Compound; Symmetry; Case; Theory; Remark; Result
Tl3SbS3; R3m; Tl vacancy, in the growth that favours it most; r2SCAN+rVV10 with HSE06 band edges; further charges may be stable; defect formation energy at the valence band maximum (q = -1) 1.42 eV
C49-TiSi2; -; (100) biaxial strain, ε = -2%; PBEsol; -; minimum optical phonon frequency ω_min at the Γ point (imaginary modes negative) 194.2 cm^-1
ordered Zn0.5Hg0.5AsP; C2, no. 5; ordered C2 structure with 83% unlike-atom pairs; PET-MAD-S 1.6 (machine-learned potential); -; energy per atom referenced to the C2-ordered phase with 67% unlike pairs 19.65 meV/atom
InSiP; Imm2, no. 44; -; Boltzmann equation in r2SCAN+rVV10; -; "off-diagonal share of the lattice thermal conductivity at 300 K from r2SCAN Boltzmann transport 0.13 %; ratio of κL in the most conductive direction to that in the least conductive at 300 K (Boltzmann transport, r²SCAN) 1.31; lowest directional κL at 300 K (r2SCAN, phonon BTE) 28.19 W/(m K); mean phonon Γ/ω at 300 K (r2SCAN BTE) 0.55 %; r²SCAN+rVV10 κl,avg at T = 300 K 31.6 W/(m K)"
PF3; Ama2, no. 40; -; evGW0@PBEsol; doubtful: the result may owe much to the strain of another method's geometry; "589 nm reflectivity 2.195 %; n(589 nm) 1.348; n(193 nm) 1.406; extinction coefficient at 193 nm 0.000"
Ba2HgTaO6; Fm-3m; -; r²SCAN; -; "rigidity modulus 25 GPa; E-modulus 72 GPa"
Ni2ScTaO6; R3, no. 146; -; r2SCAN+U; -; "oxygen 2p occupation number per atom 5.0; barycentre of the filled part of the O 2p band referenced to the valence band edge Ev -2.85 eV"
Ga3SbN3As; P3m1, no. 156; in the Ga3AlN3As lattice; r²SCAN; -; minimum optical phonon frequency ω_min at the Γ point (imaginary modes negative) -27.36 cm^-1
Y2BiIrO8; Cmmm; -; r2SCAN and HSE06; -; "optical dielectric constant 5.78; ionic contribution to the dielectric constant 12.5; refractive index (RI) 2.41; optical birefringence 0.763; reflectance in the transparent region below the gap 0.170; electronic polarizability αe 24.1 Å³ per formula unit"
β-SnS; -; -; HSE06+SOC; -; "undoped conductivity σ along lattice vector a divided by scattering time τ at 300 K 2.3e-05 ×10¹⁸ per Ω m s; undoped conductivity σ along lattice vector a divided by scattering time τ at 600 K 0.012 ×10¹⁸ per Ω m s; undoped conductivity σ along lattice vector a divided by scattering time τ at 900 K 0.13 ×10¹⁸ per Ω m s; ratio of b-axis electrical conductivity to relaxation time at 300 K without doping 4.1e-05 ×10¹⁸ per Ω m s; ratio of b-axis electrical conductivity to relaxation time at 600 K without doping 0.024 ×10¹⁸ per Ω m s; ratio of b-axis electrical conductivity to relaxation time at 900 K without doping 0.28 ×10¹⁸ per Ω m s"
Ca6Zn5Ge; Cmmm, no. 65; -; r²SCAN; -; "elastic stiffness constant C44 37.1 GPa; elastic stiffness constant C55 37.3 GPa; elastic stiffness constant C66 16.6 GPa"
FeTiTe3; P2_1/m, no. 11; -; r2SCAN+rVV10; -; "elastic stiffness constant C11 35.5 GPa; elastic stiffness constant C12 11.6 GPa; elastic stiffness constant C13 17.2 GPa; elastic stiffness constant C22 61.7 GPa; elastic stiffness constant C23 11.2 GPa; elastic stiffness constant C33 54.0 GPa"
Ba3Ru(CN)3; P6_3/m, no. 176; -; r²SCAN; -; "ε2^inter(3 eV) 8.1; ε2^inter(5 eV) 2.6"
Hf3Se4Te2; P-3m1; -; optB88-vdW; -; computed electronic band gap 0.00 eV
In2TeSe2; I4_1md, no. 109; carriers: electrons; HSE06; -; "smallest principal electron effective mass (HSE06) 0.21 m_0; HSE06 electron effective mass along the heaviest direction 0.22 m_0; assured electron density-of-states effective mass (HSE06) 0.20 m_0; HSE06 Fermi surface complexity factor for electrons 0.9; assured Fermi surface complexity factor for electrons from HSE06 0.9; min[E_CB2(k) − E_CB1(k)] for k near the CBM (HSE06) 0.49 eV"
Ni2Cu; Immm, no. 71; -; r²SCAN; -; "CIELAB lightness L* 85; CIE 1976 a* coordinate 1; colour coordinate b* 4; C* (CIELAB color) 4"